First-principles data

Within HSE06, C22H20CuN4O6 [P-1] is found to have a computed band gap E_g of 3.32 eV.

The Ta 4f7/2 XPS peak of cubic AlTa3N4 [Pm-3m] was studied in HSE06, where its binding energy below the Fermi energy equals 23.72 eV.

Within r2SCAN, Sn3Be3Se4Te2 [P3m1] is found to have a crystal density of 4.564 g/cc, an avg. NN distance r_NN of 2.494 Å, a lattice parameter a of 3.861 Å, a length of lattice vector c of 26.89 Å and a mean distance between the tin site and the 4 closest atoms of 3.043 Å.

α-Pa was studied in r2SCAN, where its E_f equals 0.00 eV atom⁻¹.